compound  space group  method  result
NaPSe2  R-3m  HSE06  unit cell volume (hexagonal axes) 255.6 Å³; number of atoms in the cell 12
antiperovskite Lu3AlC  Pm-3m  SCAN+rVV10  unit-cell volume 103.3 Å³; number of formula units Z 1; volume per atom 20.66 Å³
Ba3Bi4O12  Im-3m, #229  r²SCAN  unit cell volume 628.1 Å³; number of atoms in the cell 38; volume per atom 16.53 Å³
GaAl4As5  Cc, #9  r2SCAN+rVV10  volume of the unit cell 907.2 Å³; number of atoms in the cell 40
MnRh2Ni6  C2/m, #12  SevenNet-0 (machine-learned potential)  unit cell volume (Z = 2) 211.9 Å³
RhB  Immm  r²SCAN  volume of the conventional unit cell 85.59 Å³; number of formula units Z 4; volume per atom 10.70 Å³
Sn2TeS6  P-31m, #162  PBE  cell volume V (9 atoms) 255.2 Å³
NaTe  R3m, #160  PBEsol  volume of the conventional unit cell (hexagonal axes) 376.7 Å³; number of atoms in the cell 12
HfZr2TiN2  Amm2  PBE  conventional cell volume 181.1 Å³; number of formula units Z 2
C6H6In2F2O4  P-1, #2  HSE06+D3  unit-cell volume (20 atoms) 225.6 Å³; volume per atom 11.28 Å³
NbMoN2  P-3m1, #164  PBEsol  cell volume V 41.01 Å³; number of atoms in the cell 4
NaAuBaSe2  P2/c  MACE-MPA-0 (machine-learned potential)  unit-cell volume (Z = 2) 308.9 Å³
GaV3O9  C2/c, #15  r²SCAN  cell volume V 779.5 Å³; number of atoms in the cell 52
V4O9  C2/c  r2SCAN+U  cell volume V 793.5 Å³; number of formula units Z 4
YHfPt4Ge2  P-6m2, #187  BEEF-vdW  volume of the unit cell 147.0 Å³; number of formula units Z 1
Li2UF8  I4/mmm, #139  r²SCAN  unit-cell volume (22 atoms) 269.9 Å³